DFT results

Sc3RhGaAl2Sn2 (space group Amm2) was studied in DFT-r2SCAN, where its permittivity at 633 nm (ε1) equals 5.3 and its permittivity at 633 nm (ε2) equals 21.
Within DFT-r2SCAN, Ag4Al7 (space group Cm) is found to have a permittivity at 633 nm (ε1) of -24 and a permittivity at 633 nm (ε2) of 22.
La2Pd3AgSn4 (space group P-4m2) was studied in DFT-r2SCAN, where its permittivity at 633 nm (ε1) equals -3.8 and its permittivity at 633 nm (ε2) equals 15.
Within DFT-r2SCAN, Pt5Cu2Al (space group Pbam) is found to have a permittivity at 633 nm (ε1) of -13 and a permittivity at 633 nm (ε2) of 21.
Ca2MgCu4Si3 (space group P-4m2) was studied in DFT-r2SCAN, where its permittivity at 633 nm (ε1) equals -6.5 and its permittivity at 633 nm (ε2) equals 9.7.
Within DFT-r2SCAN, CaYSi4 (space group Immm) is found to have a permittivity at 633 nm (ε1) of -14 and a permittivity at 633 nm (ε2) of 14.
Within DFT-r2SCAN, La2Ni3RuGa4 (space group P-4m2) is found to have a permittivity at 633 nm (ε1) of -5.5 and a permittivity at 633 nm (ε2) of 21.
Within DFT-r2SCAN, Y3Ru (space group Cmcm) is found to have a permittivity at 633 nm (ε1) of 0.39 and a permittivity at 633 nm (ε2) of 20.
ZnSc3N2 (space group P6_3/mmc) was studied in DFT-r2SCAN, where its permittivity at 633 nm (ε1) equals -2.0 and its permittivity at 633 nm (ε2) equals 7.5.
LaRhGa2 (space group P2_1/m) was studied in DFT-r2SCAN, where its permittivity at 633 nm (ε1) equals -0.20 and its permittivity at 633 nm (ε2) equals 21.
Within DFT-r2SCAN, BaCaAl (space group I4mm) is found to have a permittivity at 633 nm (ε1) of -7.2 and a permittivity at 633 nm (ε2) of 10.
Within r2SCAN+rVV10, Y6Si2BiTe3 (space group C2/m) is found to have a permittivity at 633 nm (ε1) of 6.5 and a permittivity at 633 nm (ε2) of 11.
Within DFT-r2SCAN, Nb2Rh3Zn (space group P4/mmm) is found to have a permittivity at 633 nm (ε1) of -1.4 and a permittivity at 633 nm (ε2) of 31.
Within DFT-r2SCAN, La5Ni5Zn2 (space group C2/m) is found to have a permittivity at 633 nm (ε1) of 0.26 and a permittivity at 633 nm (ε2) of 22.
Within DFT-r2SCAN, VW14Mo (space group Cmmm) is found to have a permittivity at 633 nm (ε1) of 1.7 and a permittivity at 633 nm (ε2) of 26.
Ti6As2O (space group C2/m) was studied in DFT-r2SCAN, where its permittivity at 633 nm (ε1) equals -0.51 and its permittivity at 633 nm (ε2) equals 24.